| Formula | Symmetry | Case | Method | Remark | Result |
|---|---|---|---|---|---|
| Sr₇Zr(BO₃)₆ | No. 148 | Al-for-Zr substitution (Al_Zr), in the growth environment that most promotes this defect | r2SCAN with HSE06 band edges | further charges may be stable | formation energy in the 0 charge state with the Fermi level at the valence band maximum 0.77 eV; formation energy in the -1 charge state with the Fermi level at the valence band maximum 2.47 eV |
| CdAlSbTe | No. 160 | Si-for-Al substitution (Si_Al), in the growth environment that most promotes this defect | r2SCAN+rVV10 with HSE06 band edges | - | formation energy in the +1 charge state with the Fermi level at the valence band maximum 0.17 eV; formation energy in the 0 charge state with the Fermi level at the valence band maximum 1.64 eV; formation energy in the -1 charge state with the Fermi level at the valence band maximum 3.15 eV; formation energy in the -2 charge state with the Fermi level at the valence band maximum 5.51 eV |
| C₁₆H₁₄N₄O₆ | No. 14 | vacancy on the C sublattice (V_C), Wyckoff position 4e at (0.31, 0.65, 0.2), chemical potentials fixed by the host's decomposition products | r2SCAN+rVV10 with HSE06 band edges | further charges may be stable | formation energy in the 0 charge state with the Fermi level at the valence band maximum 0.61 eV |
| Ge3O4 | P42/mbc | interstitial H, in the growth that favours it most | r2SCAN with HSE06 band edges | - | formation energy in the +1 charge state with the Fermi level at the valence band maximum -0.11 eV; formation energy in the 0 charge state with the Fermi level at the valence band maximum 2.21 eV; formation energy in the -1 charge state with the Fermi level at the valence band maximum 3.73 eV |
| β-ZrNBr | - | H at an interstitial site (Hᵢ), in the growth environment that most promotes this defect | r2SCAN+rVV10 with HSE06 band edges | - | formation energy in the +1 charge state with the Fermi level at the valence band maximum -0.18 eV; formation energy in the -1 charge state with the Fermi level at the valence band maximum 3.35 eV |
| In4As3P | P-43m | interstitial As, in the growth that favours it most | r2SCAN+rVV10 with HSE06 band edges | further charges may be stable | formation energy in the +3 charge state with the Fermi level at the valence band maximum 2.29 eV; formation energy in the +2 charge state with the Fermi level at the valence band maximum 2.48 eV; formation energy in the +1 charge state with the Fermi level at the valence band maximum 2.30 eV; formation energy in the 0 charge state with the Fermi level at the valence band maximum 2.94 eV; formation energy in the -1 charge state with the Fermi level at the valence band maximum 4.01 eV |
| Ba4Nb2TeO12 | R3m | N on O's site, site 9b at 0.17 0.83 0.33, in the growth that favours it most | r2SCAN with HSE06 band edges | - | formation energy in the +2 charge state with the Fermi level at the valence band maximum 2.26 eV; formation energy in the +1 charge state with the Fermi level at the valence band maximum 3.31 eV; formation energy in the 0 charge state with the Fermi level at the valence band maximum 4.61 eV; formation energy in the -1 charge state with the Fermi level at the valence band maximum 6.19 eV |
| YSi3N5 | P212121 | N vacancy, site 4a at 0.18 0.7 0.7, in the growth that favours it most | r2SCAN with HSE06 band edges | further charges may be stable | formation energy in the -3 charge state with the Fermi level at the valence band maximum 15.67 eV |
| PdTiO₄ | No. 109 | Ta-for-Ti substitution (Ta_Ti), assuming phase equilibrium with the bulk decomposition products | r2SCAN with HSE06 band edges | further charges may be stable | formation energy in the +1 charge state with the Fermi level at the valence band maximum -1.35 eV |
| KScO₂ | No. 166 | C-for-O substitution (C_O), in the growth environment that most promotes this defect | r2SCAN with HSE06 band edges | further charges may be stable | formation energy in the +4 charge state with the Fermi level at the valence band maximum -4.56 eV; formation energy in the +3 charge state with the Fermi level at the valence band maximum -2.24 eV; formation energy in the +2 charge state with the Fermi level at the valence band maximum 0.37 eV; formation energy in the +1 charge state with the Fermi level at the valence band maximum 2.46 eV; formation energy in the 0 charge state with the Fermi level at the valence band maximum 4.50 eV; formation energy in the -1 charge state with the Fermi level at the valence band maximum 7.74 eV |
| ordered Hg₀.₅Zn₀.₅Se | No. 33 | Pm-for-Hg substitution (Pm_Hg), in the growth environment that most promotes this defect | r2SCAN+rVV10 with HSE06 band edges | - | formation energy in the +1 charge state with the Fermi level at the valence band maximum 0.42 eV; formation energy in the 0 charge state with the Fermi level at the valence band maximum 1.49 eV |
| Ag₁₀Si₄O₁₃ | No. 2 | Al-for-Si substitution (Al_Si), Wyckoff position 2i (0.22, 0.58, 0.75), chemical potentials set by the decomposition products | r2SCAN with HSE06 band edges | further charges may be stable | formation energy in the -1 charge state with the Fermi level at the valence band maximum 1.60 eV |